[r²SCAN] La4Zn3Si (#123): reflectance at 450 nm = 57 %, reflectance at 550 nm = 59 %, reflectance at 633 nm = 59 %, reflectance at 650 nm = 58 %
[r²SCAN] Rh4Ga3Ge (#123): reflectance at 450 nm = 50 %, reflectance at 550 nm = 50 %, reflectance at 633 nm = 50 %, reflectance at 650 nm = 50 %
[r²SCAN] Zr2IrP (#11): reflectance at 450 nm = 44 %, reflectance at 550 nm = 46 %, reflectance at 633 nm = 48 %, reflectance at 650 nm = 48 %
[r²SCAN] Mg3Ag7Zn2 (#139): reflectance at 450 nm = 70 %, reflectance at 550 nm = 67 %, reflectance at 633 nm = 78 %, reflectance at 650 nm = 83 %
[r²SCAN] Nb2NiPd (P4/mmm): reflectance at 450 nm = 55 %, reflectance at 550 nm = 59 %, reflectance at 633 nm = 68 %, reflectance at 650 nm = 69 %
[r2SCAN+rVV10] BaSn3As3 (#148): reflectance at 450 nm = 42 %, reflectance at 550 nm = 38 %, reflectance at 633 nm = 32 %, reflectance at 650 nm = 32 %
[r²SCAN] YPd4Sn (#55): reflectance at 450 nm = 50 %, reflectance at 550 nm = 52 %, reflectance at 633 nm = 57 %, reflectance at 650 nm = 58 %
[r²SCAN] Au3Sb2 (#15): reflectance at 450 nm = 56 %, reflectance at 550 nm = 57 %, reflectance at 633 nm = 56 %, reflectance at 650 nm = 57 %
[r²SCAN] BaMg2InGe (#107): reflectance at 450 nm = 47 %, reflectance at 550 nm = 48 %, reflectance at 633 nm = 53 %, reflectance at 650 nm = 53 %
[r²SCAN] La2Au3Ga2 (#63): reflectance at 450 nm = 50 %, reflectance at 550 nm = 55 %, reflectance at 633 nm = 56 %, reflectance at 650 nm = 56 %
[r²SCAN] SrCaAu2Al2 (#164): reflectance at 450 nm = 60 %, reflectance at 550 nm = 66 %, reflectance at 633 nm = 71 %, reflectance at 650 nm = 71 %
[r²SCAN] TiVWMo (#216): reflectance at 450 nm = 53 %, reflectance at 550 nm = 54 %, reflectance at 633 nm = 54 %, reflectance at 650 nm = 54 %
[r²SCAN] HfTi2Ru (#123): reflectance at 450 nm = 56 %, reflectance at 550 nm = 53 %, reflectance at 633 nm = 56 %, reflectance at 650 nm = 57 %
[r2SCAN+rVV10] Ca2Sc2Bi2P (#139): reflectance at 450 nm = 45 %, reflectance at 550 nm = 37 %, reflectance at 633 nm = 39 %, reflectance at 650 nm = 40 %
[r²SCAN] Ca2PdGe (#11): reflectance at 450 nm = 38 %, reflectance at 550 nm = 48 %, reflectance at 633 nm = 55 %, reflectance at 650 nm = 56 %
[r²SCAN] BaSr2LaIn4 (#166): reflectance at 450 nm = 60 %, reflectance at 550 nm = 65 %, reflectance at 633 nm = 64 %, reflectance at 650 nm = 63 %